DFT results

Calculations on C15 CaIr₂ with r²SCAN yield a shear modulus of 73 GPa and a Young modulus of 193 GPa.

Calculations on LiBeAs (lithium beryllium arsenide) (P4/nmm) with r²SCAN yield a shear modulus of 37.6 GPa, a Young modulus of 92.5 GPa, a ν of 0.23, a crystallographic density Dx of 3.49 g/cm³, a bulk modulus B of 56.1 GPa and a universal elastic anisotropy (AU) of 1.8. When LiBeAs (P4/nmm) is measured, the density is 3.41 g/cm³ (ZrSiS type, single crystal).

With r²SCAN, we obtain for the Ta-Pd compound Ta₅Pd₂ (I4/mmm) a shear modulus of 73.6 GPa, a Young modulus of 198 GPa, a ν of 0.34, a crystallographic density Dx of 15.5 g/cm³, a bulk modulus B of 209 GPa and a universal elastic anisotropy (AU) of 0.51.

Calculations on Cs2NiO2 (I4/mmm) with r2SCAN+U+rVV10 yield a shear modulus of 10.6 GPa, a Young modulus of 28.3 GPa, a ν of 0.34, a crystallographic density Dx of 4.65 g/cm³, a bulk modulus B of 28.6 GPa and a universal elastic anisotropy (AU) of 1.2.

With r2SCAN+rVV10, we obtain for BaPdP₂O₇ (C2/c) a shear modulus of 19 GPa and a Young modulus of 48 GPa.

Calculations on Ca2Mg17 (R-3m) with r²SCAN yield a shear modulus of 24.4 GPa, a Young modulus of 59.4 GPa, a ν of 0.22, a crystallographic density Dx of 1.73 g/cm³, a bulk modulus B of 35.3 GPa and a universal elastic anisotropy (AU) of 0.07.

With r2SCAN+rVV10, we obtain for (H₃O)₂SiF₆·2H₂O (P2₁/c) a shear modulus of 6.9 GPa, a Young modulus of 18.5 GPa, a ν of 0.33, a crystallographic density Dx of 2.05 g/cm³, a bulk modulus B of 16.8 GPa and a universal elastic anisotropy (AU) of 4.3.

With r²SCAN, we obtain for LaOs₂Si₂ (lanthanum osmium silicide) (I4/mmm) a shear modulus of 87.7 GPa, a Young modulus of 218 GPa, a ν of 0.24, a crystallographic density Dx of 10.6 g/cm³, a bulk modulus B of 135 GPa and a universal elastic anisotropy (AU) of 0.26.

Calculations on Ca₂Sn₂S₅ (calcium tin sulfide) (Cmc2₁) with r2SCAN+rVV10 yield a shear modulus of 13.0 GPa, a Young modulus of 33.3 GPa, a ν of 0.28, a crystallographic density Dx of 3.51 g/cm³, a bulk modulus B of 18.9 GPa and a universal elastic anisotropy (AU) of 5.2.

With r²SCAN, we obtain for MgMnTiS₄ (magnesium manganese titanium sulfide) (Imma) a shear modulus of 24.3 GPa, a Young modulus of 65.6 GPa, a ν of 0.35, a crystallographic density Dx of 3.03 g/cm³, a bulk modulus B of 73.5 GPa and a universal elastic anisotropy (AU) of 1.7.

With r²SCAN, we obtain for the La-Mg-Ni-Ga compound La₂MgNi₄Ga₃ (P-4m2) a shear modulus of 14.1 GPa, a Young modulus of 40.3 GPa, a ν of 0.43, a crystallographic density Dx of 6.95 g/cm³ and a bulk modulus B of 94.8 GPa.

With r²SCAN, we obtain for SrCaMg4Pt2 (Amm2) a shear modulus of 22.8 GPa, a Young modulus of 59.0 GPa, a ν of 0.29, a crystallographic density Dx of 5.37 g/cm³, a bulk modulus B of 46.5 GPa and a universal elastic anisotropy (AU) of 0.29.

Calculations on the Ir-Pt-Cu compound IrPt₆Cu (I4/mmm) with r²SCAN yield a shear modulus of 86.1 GPa, a Young modulus of 233 GPa, a ν of 0.36, a crystallographic density Dx of 20.1 g/cm³, a bulk modulus B of 268 GPa and a universal elastic anisotropy (AU) of 0.47.

Calculations on the Ba-Zn-Bi compound Ba₂Zn₂Bi₃ (Cmcm) with r2SCAN+rVV10 yield a shear modulus of 16.4 GPa, a Young modulus of 42.8 GPa, a ν of 0.31, a crystallographic density Dx of 7.83 g/cm³, a bulk modulus B of 36.6 GPa and a universal elastic anisotropy (AU) of 0.85.

Calculations on CoPt₅Sb (cobalt platinum antimonide) (P4/mmm) with r²SCAN yield a shear modulus of 74.7 GPa, a Young modulus of 200 GPa, a ν of 0.34, a crystallographic density Dx of 16.5 g/cm³, a bulk modulus B of 203 GPa and a universal elastic anisotropy (AU) of 0.39.

Calculations on the Ag-Al compound Ag₅Al₇ (Amm2) with r²SCAN yield a shear modulus of 29.4 GPa, a Young modulus of 80.2 GPa, a ν of 0.37, a crystallographic density Dx of 6.14 g/cm³, a bulk modulus B of 98.5 GPa and a universal elastic anisotropy (AU) of 1.8.

Calculations on the V-Ni-Rh compound V₃Ni₂Rh₃ (Pmmm) with r²SCAN yield a shear modulus of 115 GPa, a Young modulus of 298 GPa, a ν of 0.29, a crystallographic density Dx of 9.55 g/cm³, a bulk modulus B of 237 GPa and a universal elastic anisotropy (AU) of 0.92.

With r2SCAN+rVV10, we obtain for ordered Ga₀.₂Al₀.₈P (R3m) a shear modulus of 52 GPa and a Young modulus of 132 GPa.

Calculations on tetragonal Ruddlesden–Popper La4310 with r²SCAN yield a shear modulus of 94 GPa and a Young modulus of 241 GPa.

With GGA-PBEsol, we obtain for LaLu₃Ti₄O₁₄ (lanthanum lutetium titanium oxide) (R32) a shear modulus of 70 GPa and a Young modulus of 180 GPa.

With r²SCAN, we obtain for MgAl₂TiO₆ (magnesium aluminum titanium oxide) (R3) a shear modulus of 118 GPa, a Young modulus of 300 GPa, a ν of 0.27, a crystallographic density Dx of 3.98 g/cm³, a bulk modulus B of 216 GPa and a universal elastic anisotropy (AU) of 0.24.

Calculations on the La-Cu-Ga compound La₂Cu₇Ga₃ (P2/m) with r²SCAN yield a shear modulus of 46.2 GPa, a Young modulus of 121 GPa, a ν of 0.31, a crystallographic density Dx of 7.88 g/cm³, a bulk modulus B of 104 GPa and a universal elastic anisotropy (AU) of 0.17.

With r²SCAN, we obtain for BaTiIrO₆ (barium titanium iridium oxide) (P312) a shear modulus of 37.1 GPa, a Young modulus of 98.8 GPa, a ν of 0.33, a crystallographic density Dx of 5.85 g/cm³, a bulk modulus B of 92.7 GPa and a universal elastic anisotropy (AU) of 1.3.

Calculations on SrAl₂Sb₂O₇ (R32) with r²SCAN yield a shear modulus of 27 GPa and a Young modulus of 72 GPa.

Calculations on La₃GeN (Pm-3m) with r2SCAN+rVV10 yield a shear modulus of 44.5 GPa, a Young modulus of 113 GPa, a ν of 0.26, a crystallographic density Dx of 6.67 g/cm³, a bulk modulus B of 79.2 GPa and a universal elastic anisotropy (AU) of 0.37.

Calculations on BN₄S₄F₃ (P2₁/c) with r2SCAN+rVV10 yield a shear modulus of 8 GPa and a Young modulus of 20 GPa.

Calculations on the Mg-Co-Ni-Sn compound MgCoNiSn (F-43m) with r²SCAN yield a shear modulus of 71.4 GPa, a Young modulus of 178 GPa, a ν of 0.25, a crystallographic density Dx of 7.51 g/cm³, a bulk modulus B of 119 GPa and a universal elastic anisotropy (AU) of 0.72.

With r²SCAN, we obtain for cesium perrhenate (CsReO₄) (Pnma) a shear modulus of 7.5 GPa, a Young modulus of 19.4 GPa, a ν of 0.30, a crystallographic density Dx of 5.15 g/cm³, a bulk modulus B of 15.8 GPa and a universal elastic anisotropy (AU) of 0.56. As measured, it has a density of 4.99 g/cm³ (orthorhombic H0_4).

Calculations on Sr₂Ag(BO₃)₂ (C2/m) with r²SCAN yield a shear modulus of 28.9 GPa, a Young modulus of 77.3 GPa, a ν of 0.34, a crystallographic density Dx of 4.80 g/cm³, a bulk modulus B of 69.9 GPa and a universal elastic anisotropy (AU) of 3.0.

With r2SCAN+rVV10, we obtain for AgZnGaTe₃ (silver zinc gallium telluride) (I-42d) a shear modulus of 20 GPa and a Young modulus of 53 GPa.

With r2SCAN+U+rVV10, we obtain for vivianite (Fe₃(PO₄)₂·8H₂O) a shear modulus of 27.4 GPa, a Young modulus of 69.5 GPa, a ν of 0.27, a crystallographic density Dx of 2.79 g/cm³, a bulk modulus B of 46.2 GPa and a universal elastic anisotropy (AU) of 0.75. When Fe3(PO4)2·8H2O (C2/m) is measured, the density is 2.69 g/cm³ (vivianite).

With r²SCAN, we obtain for GdPd₂Si (gadolinium palladium silicide) (Pnma) a shear modulus of 47.1 GPa, a Young modulus of 126 GPa, a ν of 0.34, a crystallographic density Dx of 9.28 g/cm³, a bulk modulus B of 131 GPa and a universal elastic anisotropy (AU) of 0.20.